At the DFT (PBEsol) level, Ir4Ni (I4/m) shows a density of states within about 0.4 eV of the Fermi level of 1.167 states/eV per atom.
According to r2SCAN meta-GGA, HfPtZn intermetallic (No. 11) has a density of states within about 0.4 eV of the Fermi level of 0.397 states/eV per atom.
According to r2SCAN meta-GGA, HfIrSi (Pnma) has a density of states within about 0.4 eV of the Fermi level of 0.481 states/eV per atom, a shear modulus (Hill average) of 124.2 GPa, a Young's modulus (Hill average) of 315.2 GPa, a Poisson's ratio (Hill average) of 0.269, a longitudinal speed of sound in a polycrystal of 5.284 km/s and a transverse speed of sound in a polycrystal of 2.971 km/s.
At the WC level, CSi3 (No. 156) shows a density of states within about 0.4 eV of the Fermi level of 0.177 states/eV per atom.
At the r2SCAN meta-GGA level, the point defect Pd_{Mg}^× in SrMgPdSi2 (strontium magnesium palladium silicide) (No. 119) (25-atom host supercell) shows a density of states within about 0.4 eV of the Fermi level of 0.381 states/eV per atom.
According to rMS-RPBEl, a neutral As vacancy (site 2 of 2) in Sc8GeAs5 (I-4) (28-atom cell) has a density of states within about 0.4 eV of the Fermi level of 0.931 states/eV per atom.
At the r2SCAN meta-GGA level, HfSc3Ta4Ga4 (I4mm) shows a density of states within about 0.4 eV of the Fermi level of 0.641 states/eV per atom and a highest zone-centre vibration of the computed cell of 231.0 cm⁻¹.
At the r2SCAN+SOC level, the point defect V_{Sn}^× (site 3 of 3) in Ba2AgZn3Sn4 intermetallic (No. 115) (30-atom host supercell) shows a density of states within about 0.4 eV of the Fermi level of 0.369 states/eV per atom.